DFT-r2SCAN gives a hexagonal YMn6Sn6(10-10) slab (space group No. 191) a surface energy of 0.89 J/m2.
r2SCAN with HSE06 band edges gives nitrogen-site carbon (C_N) in triclinic Ba4TiN4 (space group No. 2) (2i Wyckoff site with reduced coordinates (0.08, 0.64, 0.14)) a unpaired electrons (charge +3) of 0.00, a unpaired electrons (charge +2) of 1, a unpaired electrons (charge 0) of 1 and a unpaired electrons (charge -1) of 0.00.
DFT-r2SCAN gives orthorhombic Ge2Sn4SiC (space group No. 38) (+0.8% uniaxial deformation along [100]) a lowest optical phonon at the zone centre (negative if imaginary) of 47.80 cm⁻¹.
r2SCAN with HSE06 band edges gives an oxygen monovacancy (V_O) in MgAl2O4 spinel (space group No. 227) (remark: further charges may be stable) a unpaired electrons (charge +2) of 0.00, a unpaired electrons (charge +1) of 1 and a unpaired electrons (charge 0) of 0.00.
DFT-r2SCAN predicts that orthorhombic TlNpSbO6 (space group No. 74) has an electron mass (along b) of 1.0 m_e, an electron mass (along a) of 1.0 m_e and an electron mass (along c) of 1.1 m_e.
DFT-r2SCAN predicts that Cu2AuAl (space group Pmmn) has a resistivity times mean free path along worst axis of 11.2 ×10⁻¹⁶ Ω m².
DFT-r2SCAN predicts that AuCrS4 (space group P2/m) has a mean on site force constant (Au) of 239 N/m, a mean on site force constant (Cr) of 188 N/m and a mean on site force constant (S) of 156 N/m.
DFT-r2SCAN predicts that Fe 2p in rhombohedral Fe3Co4 (space group No. 166) (reference: LaFePO, in space group 129) has a binding energy from the Fermi level of 707.86 eV, a binding energy shift of 1.06 eV, an initial state part of the shift of 0.78 eV and a screening part of the shift of 0.28 eV.
DFT-r2SCAN gives Y2NiAs2 (space group P63/mmc) a plasma frequency of 2.09 eV, a rms Fermi velocity of 3.79 ×10⁵ m/s, a resistivity times mean free path of 46.0 ×10⁻¹⁶ Ω m², a lowest plasma frequency of 1.58 eV, a highest plasma frequency of 2.30 eV and a resistivity times mean free path along best axis of 38.8 ×10⁻¹⁶ Ω m².
r2SCAN+rVV10 gives monoclinic Ba2GaSe4 (space group No. 14) a hole mass (along c) of 0.80 m_e and a hole mass (along b) of 1.7 m_e.
DFT-r2SCAN predicts that hexagonal ScRhP (space group No. 189) has a mean interband ε2 from 800 to 2500 nm of 17.
DFT-HSE06 gives a random substitutional alloy of CuGa0.625Al0.375S2 (space group No. 122) a calculated band gap of 2.45 eV.